First-principles data

PBE+D3(BJ) predicts that MoTiS3Te (space group P3m1) has a conventional cell volume (6 atoms) of 115.1 Å³.
PBEsol+D3(BJ) predicts that BeHgSnSe4 (space group I-4) has a conventional cell volume of 338.8 Å³, a number of atoms in the cell of 14 and a volume per atom of 24.20 Å³.
GGA-PBE gives CuNi2S4 (space group Fd-3m) a conventional cell volume of 883.1 Å³ and a number of formula units Z of 8.
PET-MAD-S 1.6 (machine-learned potential) gives Zn2TiSnO6 (space group R3) a conventional cell volume (hexagonal axes, Z = 3) of 322.0 Å³ and a volume per atom of 10.73 Å³.
r²SCAN+D4 gives Nb2AlO6 (space group No. 65) a conventional cell volume of 384.5 Å³ and a number of atoms in the cell of 36.
GGA-PBEsol predicts that AuPd5Ta4 (space group No. 65) has a conventional cell volume of 315.6 Å³, a number of formula units Z of 2 and a volume per atom of 15.78 Å³.
GGA-PBE predicts that PdPtFe (space group No. 1) has a conventional cell volume of 87.55 Å³ and a number of formula units Z of 2.
MS-B86bl predicts that VTa7 (space group No. 166) has a conventional cell volume (hexagonal axes, Z = 3) of 414.0 Å³.
GGA-PBEsol predicts that Al2InNAs2 (space group No. 8) has a conventional cell volume (Z = 2) of 230.4 Å³.
GFN1-xTB (tight binding) predicts that Si5C4Ge (space group No. 160) has a conventional cell volume (hexagonal axes) of 411.8 Å³ and a number of formula units Z of 3.
MACE-MPA-0 (machine-learned potential) gives ordered SrAl0.5In1.5 (space group No. 8) a conventional cell volume of 346.1 Å³ and a number of atoms in the cell of 12.
r²SCAN gives AlAu2Y6 (space group No. 71) a conventional cell volume (36 atoms) of 985.7 Å³ and a volume per atom of 27.38 Å³.
r²SCAN+U predicts that Ca2CrSbO6 (space group P-31c) has a conventional cell volume (Z = 2) of 249.8 Å³.
r²SCAN+rVV10 predicts that YbGeTe3 (space group No. 162) has a conventional cell volume of 324.9 Å³, a number of atoms in the cell of 10 and a volume per atom of 32.49 Å³.
GGA-PBEsol predicts that AlNbTiC (space group No. 164) has a conventional cell volume of 112.1 Å³, a number of formula units Z of 2 and a volume per atom of 14.01 Å³.
r²SCAN gives V2PbSrO8 (space group No. 147) a conventional cell volume of 187.8 Å³, a number of atoms in the cell of 12 and a volume per atom of 15.65 Å³.
EAM (force field) predicts that Pt7PdZr (space group No. 42) has a conventional cell volume (Z = 4) of 573.9 Å³.
r²SCAN gives NiCrP (space group No. 189) a conventional cell volume (Z = 3) of 107.5 Å³.
SevenNet-l3i5+D3(BJ) (machine-learned potential) predicts that LiSbO2 (space group No. 166) has a conventional cell volume (hexagonal axes) of 145.7 Å³, a number of atoms in the cell of 12 and a volume per atom of 12.14 Å³.
r²SCAN gives Mo4KSe2S6 (space group No. 2) a conventional cell volume of 301.6 Å³ and a number of formula units Z of 1.
GGA-PBEsol predicts that Al2GaAs3 (space group No. 20) has a conventional cell volume (Z = 4) of 548.5 Å³.
PET-MAD-S 1.6 (machine-learned potential) gives Au2AgAl (space group P4/mmm) a conventional cell volume (Z = 1) of 66.87 Å³.
PET-OMat-S (machine-learned potential) predicts that Co4Mn3 (space group No. 166) has a conventional cell volume (hexagonal axes) of 216.3 Å³ and a number of formula units Z of 3.
r²SCAN gives silver phosphate (Ag3PO4) (space group No. 218) a conventional cell volume of 218.2 Å³, a number of formula units Z of 2 and a volume per atom of 13.64 Å³.